DFT results

LaNiIn₃ (#62) by DFT-r2SCAN -> E_hull 10 meV per atom, cohesive energy 3.66 eV atom⁻¹, N(EF) 0.45 per eV per atom, γ_band 5.30 mJ/(mol K²), density ρ 7.84 g/cm³
Sc₂IrSi₃ (#8) by DFT-r2SCAN -> E_hull 80 meV per atom, cohesive energy 5.71 eV atom⁻¹, N(EF) 0.53 per eV per atom, γ_band 7.50 mJ/(mol K²), density ρ 6.25 g/cm³, E_form (SOC) -0.844 eV atom⁻¹
Cu₅AuZn₂ (#55) by DFT-r2SCAN -> E_hull 5 meV per atom, cohesive energy 3.32 eV atom⁻¹, N(EF) 0.27 per eV per atom, γ_band 5.04 mJ/(mol K²), density ρ 10.51 g/cm³, E_form (SOC) -0.100 eV atom⁻¹
IrPt₃ (#166) by DFT-r2SCAN -> E_hull 40 meV per atom, cohesive energy 6.00 eV atom⁻¹, N(EF) 1.51 per eV per atom, γ_band 14.24 mJ/(mol K²), density ρ 21.5 g/cm³, E_form (SOC) 0.041 eV atom⁻¹
Bi₂CuRhO₆ (#14) by DFT-r2SCAN -> E_hull 85 meV per atom, cohesive energy 4.11 eV atom⁻¹, N(EF) 0.31 per eV per atom, γ_band 7.2 mJ/(mol K²), density ρ 9.07 g/cm³, E_form (SOC) -0.927 eV atom⁻¹
NbV₂Pt₉ (#123) by DFT-r2SCAN -> E_hull 20 meV per atom, cohesive energy 6.15 eV atom⁻¹, N(EF) 0.54 per eV per atom, γ_band 15.4 mJ/(mol K²), density ρ 17.79 g/cm³, E_form (SOC) -0.552 eV atom⁻¹
L12 Co₃Pt by DFT-r2SCAN -> E_hull 33 meV per atom, cohesive energy 5.05 eV atom⁻¹, N(EF) 0.61 per eV per atom, γ_band 5.80 mJ/(mol K²), density ρ 12.65 g/cm³, E_form (SOC) -0.080 eV atom⁻¹
ZrTiMoPd (#216) by DFT-r2SCAN -> E_hull 81 meV per atom, cohesive energy 5.36 eV atom⁻¹, N(EF) 0.44 per eV per atom, γ_band 4.12 mJ/(mol K²), density ρ 8.40 g/cm³